With r2SCAN+rVV10, we obtain for Mg2ZnSeS2 [Cmc2_1, no. 36] a bulk modulus of 63 GPa.
With DFT (r2SCAN), we obtain for ScCu2Au [I4/mmm] a states at the Fermi level of 0.36 per eV per atom.
With r2SCAN + spin-orbit coupling, we obtain for holes in AgScV2O7 [C2] a Seebeck coefficient at 900 K (doping 1e+18 per cm³) of 766 μV/K, a Seebeck coefficient at 900 K (doping 1e+19 per cm³) of 567 μV/K, a Seebeck coefficient at 900 K (doping 1e+20 per cm³) of 369 μV/K and a Seebeck coefficient at 900 K (doping 1e+21 per cm³) of 170 μV/K.
Calculations on C17H11IN6 [Cc, no. 9] with r2SCAN+rVV10 yield a nearest neighbours (C–H) of 1.08 Å, a nearest neighbours (C–N) of 1.16 Å and a nearest neighbours (H–I) of 2.98 Å.
With DFT (r2SCAN), we obtain for MgIr2B2 [Fddd, no. 70] an elastic constant (C44) of 49.3 GPa, an elastic constant (C55) of 79.6 GPa and an elastic constant (C66) of 84.4 GPa.
Calculations on a cesium vacancy (V_Cs) in CsNbB2O6 [Pmn2_1, no. 31] (in the growth environment that most promotes this defect) with r2SCAN with HSE06 band edges (remark: further charges may be stable) yield a formation energy with Fermi level at valence band top (charge 0) of 2.12 eV and a formation energy with Fermi level at valence band top (charge -1) of 3.34 eV.
Calculations on Sc4RhPt5 [C2/m, no. 12] with DFT (r2SCAN) yield a width of hyperbolic range of 0.00 eV and a mean interband ε2 from 800 to 2500 nm of 47.
With r2SCAN0, we obtain for Al2Ge2O7 [C2/c, no. 15] an energy of formation of -2.53 eV per atom.
Calculations on dilute-limit Cu incorporation in anti-CdCl2-type diyttrium carbide with r2SCAN+rVV10 (remark: it replaces C; with a chemical potential of -1.28 eV for the replaced atom) yield a heat of solution from its element of 1.21 eV.
Calculations on Na2Ca3Br6Cl2 [R-3m] with hybrid DFT (HSE06) yield a theoretical least direct gap of 6.03 eV and a theoretical band gap with spin-orbit coupling of 5.80 eV.
With hybrid DFT (HSE06), we obtain for ZnMnN [Cm, no. 8] a theoretical band gap of 0.00 eV.
Calculations on Ac4O2S3F2 [P-3m1, no. 164] (for T = 600 K) with DFT (r2SCAN) yield a lattice thermal conductivity of 2.1 W/(m K), an isotopically pure lattice thermal conductivity of 2.1 W/(m K), a lattice thermal conductivity in 100 nm grains of 1.7 W/(m K), a lattice thermal diffusivity of 1.2 mm²/s, an isochoric heat capacity of 1.85 MJ/(m³ K) and a heat capacity weighted anharmonic linewidth percent of frequency of 4.5.